Calculated properties

| Formula | Space group | Theory | Result |
|---|---|---|---|
| LuNiSi | Pnma | r²SCAN | unit cell volume 190.8 Å³; number of atoms in the cell 12 |
| Zr2Ti2PbSb | I4mm | HSE12s | unit cell volume (12 atoms) 250.1 Å³; volume per atom 20.84 Å³ |
| KNa2BN2 | I4/mmm | r²SCAN | unit cell volume (Z = 2) 181.2 Å³; volume per atom 15.10 Å³ |
| NiB | Pnma | GGA-PBEsol | unit-cell volume 62.92 Å³; number of atoms in the cell 8 |
| wurtzite AlP | P6_3mc | GGA-PBE | unit cell volume 83.71 Å³; number of atoms in the cell 4 |
| Be2BPN4 | Pc | r²SCAN | unit-cell volume 116.0 Å³; number of atoms in the cell 16; volume per atom 7.250 Å³ |
| Sc2CuAg3 | P4mm | GGA-PBEsol | unit-cell volume 103.0 Å³; number of atoms in the cell 6 |
| Cd2SSe | R3m | PET-OMat-S (machine-learned potential) | volume of the conventional unit cell (hexagonal axes) 335.7 Å³; number of formula units Z 3 |